Calculations on the strontium rhodium iridium antimonide Sr2Rh3IrSb4 [P-4m2, #115] with r2SCAN meta-GGA yield a formation energy relative to the convex hull of 12 meV per atom, a cohesive energy of 4.45 eV/atom, an electronic DOS g(E_F) of 0.46 per eV per atom, an unenhanced Sommerfeld coefficient γ of 10.9 mJ/(mol K²), a ρ of 8.75 g/cm³ and a SOC-corrected formation energy of -0.720 eV/atom. Calculations on intermetallic Ca2AuAg [P4/mmm, #123] with PET-OMAD-S (machine-learned potential) yield a min. optical phonon freq. at Γ (imag. as negative) of 33.49 1/cm, an α_V/3 (300 K) of 20.72 ppm/°C, a mode-averaged Grüneisen parameter at T = 300 K of 1.744, a C_p(300 K) of 100.00 J/(mol K) and a S_298.15 of 180.96 J/(mol K). With r2SCAN meta-GGA, we obtain for the zirconium tantalum silicide Zr3TaSi2 [Fmm2, #42] a formation energy relative to the convex hull of 44 meV per atom, a cohesive energy of 6.49 eV/atom, an electronic DOS g(E_F) of 0.41 per eV per atom, an unenhanced Sommerfeld coefficient γ of 5.76 mJ/(mol K²), a ρ of 7.70 g/cm³ and a SOC-corrected formation energy of -0.760 eV/atom. Calculations on intermetallic BaCa7 [Fm-3m, #225] with r2SCAN meta-GGA yield a formation energy relative to the convex hull of 21 meV per atom, a cohesive energy of 2.06 eV/atom, an electronic DOS g(E_F) of 0.85 per eV per atom, an unenhanced Sommerfeld coefficient γ of 15.92 mJ/(mol K²) and a ρ of 1.89 g/cm³. Calculations on PdPt2AsTe [P2_1/m, #11] with PBEsol+DMFT yield a coefficient of the T-linear term in the electronic heat capacity of 4.885 mJ/(mol K²). Calculations on the rhodium platinum germanide RhPtGe2 [Pmn2_1, #31] with PBEsol+DMFT yield a coefficient of the T-linear term in the electronic heat capacity of 1.616 mJ/(mol K²). With r2SCAN meta-GGA, we obtain for CaY2AgAu2In3 [Amm2, #38] a formation energy relative to the convex hull of 4 meV per atom, a cohesive energy of 3.76 eV/atom, an electronic DOS g(E_F) of 0.42 per eV per atom, an unenhanced Sommerfeld coefficient γ of 9.00 mJ/(mol K²), a ρ of 8.52 g/cm³ and a SOC-corrected formation energy of -0.745 eV/atom. With PBEsol+DMFT, we obtain for intermetallic VCo5 [Cmmm, #65] a coefficient of the T-linear term in the electronic heat capacity of 36.150 mJ/(mol K²). With PBEsol+DMFT, we obtain for NbP2 [P-1] a coefficient of the T-linear term in the electronic heat capacity of 0.264 mJ/(mol K²). As measured, Ag4Sn (Mg type (hP2), P63/mmc) has a density of 10 g/cm³. With r2SCAN meta-GGA, we obtain for intermetallic Ag4Sn [I4/m, #87] a formation energy relative to the convex hull of 26 meV per atom, a cohesive energy of 2.92 eV/atom, an electronic DOS g(E_F) of 0.26 per eV per atom, an unenhanced Sommerfeld coefficient γ of 3.05 mJ/(mol K²), a ρ of 9.89 g/cm³ and a SOC-corrected formation energy of 0.028 eV/atom. With r²SCAN+U, we obtain for Ag3MnBr2F6 [C2/m, #12] a formation energy relative to the convex hull of 9 meV per atom, an electronic DOS g(E_F) of 0.46 per eV per atom, an unenhanced Sommerfeld coefficient γ of 13.1 mJ/(mol K²) and a ρ of 5.41 g/cm³. Calculations on the tungsten molybdenum nitride WMo3N8 [P-6m2, #187] with r²SCAN, harmonic yield a first phonon band gap edge ratio from r2SCAN (upper/lower, 1 when there is no gap) of 1.31, a r2SCAN-calculated energy of zero-point motion of 101.3 meV per atom and a vibrational entropy S_vib at 298 K (r2SCAN) of 128 J/(mol K). With PET-OMAD-S (machine-learned potential), we obtain for intermetallic V2Sn [I4/mmm, #139] a min. optical phonon freq. at Γ (imag. as negative) of 179.5 1/cm, an α_V/3 (300 K) of 9.594 ppm/°C, a mode-averaged Grüneisen parameter at T = 300 K of 1.731, a C_p(300 K) of 70.59 J/(mol K) and a S_298.15 of 88.89 J/(mol K). With PBEsol+DMFT, we obtain for the vanadium tungsten germanide V2WGe2 [P4/mbm, #127] a coefficient of the T-linear term in the electronic heat capacity of 11.935 mJ/(mol K²). Calculations on Ir8In [I4/mmm] with r2SCAN meta-GGA yield a formation energy relative to the convex hull of 121 meV per atom, a cohesive energy of 6.53 eV/atom, an electronic DOS g(E_F) of 1.11 per eV per atom, an unenhanced Sommerfeld coefficient γ of 23.49 mJ/(mol K²), a ρ of 20.59 g/cm³ and a SOC-corrected formation energy of 0.064 eV/atom. Calculations on Y3MgSn2 [Immm] with PET-OMat, harmonic, at constant volume, on a structure that the potential relaxed and DFT didn't yield a harmonic vibrational heat capacity at T = 298 K using a machine-learning force field (MLFF) of 144.6 J/(mol K).